Experiment gives CeMg (Pm-3m) a formation enthalpy of -3.85 kcal/mol, or -0.0835 eV/atom (CsCl type, 298 K). When B2 CeMg (Pm-3m) is calculated with DFT (PBE), the formation energy is 0.1 eV per atom.
In experiments on unstrained HfO2 (phase not stated), the band gap is 5.6 eV. We ran GW (G₀W₀@LDA) on rutile HfO2 (+2% [110] uniaxial strain) and found that its computed bandgap energy is 5.8 eV.
When GeO8Si2Sn (Pmmm) is calculated with DFT (PBE), the formation energy is -2.0 eV per atom.
We ran r2SCAN meta-GGA on Cu2BeSnS4 (I-42m) and found that its formation energy is -0.6 eV per atom.
When Lu3TaN4 (Pm-3m) is calculated with r2SCAN meta-GGA, the formation energy is -1.8 eV per atom.
We ran DFT (PBE) on β-TaNO (P21/c) (+1.5% uniaxial strain along [100]) (remark: doubtful) and found that its hole conductivity effective mass (directional harmonic mean) is 1.161 m_0.
We ran r²SCAN+U on BiFeMnO6Sr (R3) and found that its volume per atom is 12 Å3/atom.
We ran r2SCAN meta-GGA on Ga2Ge2MgO8 (P2_1/c) and found that its magnetic moment is 0.0 μB/atom.